Computed values

r²SCAN run on Ta₄WC₂N₃ (space group P3m1), neutral N vacancy defect (v_N) (site 3 of 3), 40-atom cell finished: near-Fermi-level density of states (DOS, window half-width ≈ 0.4 eV) = 0.346 states/eV per atom
GFN1-xTB (tight binding) run on NbS2 (space group P63/mmc) (remark: doubtful: it relaxed to a cell whose proportions differ from the given one's by over 8%) finished: near-Fermi-level density of states (DOS, window half-width ≈ 0.4 eV) = 0.929 states/eV per atom
r2SCAN-L run on Ti₅Rh₃ (space group P4/mmm), Hf dopant on a Ti site (Hf_Ti) (site 1 of 3), 1 in 20 finished: near-Fermi-level density of states (DOS, window half-width ≈ 0.4 eV) = 0.830 states/eV per atom
r2SCAN+SOC run on La₂Pd₃InSi₄ (space group P4̄m2), Cu dopant on a Pd site (Cu_Pd) (5-fold site), 1 in 12 finished: near-Fermi-level density of states (DOS, window half-width ≈ 0.4 eV) = 0.315 states/eV per atom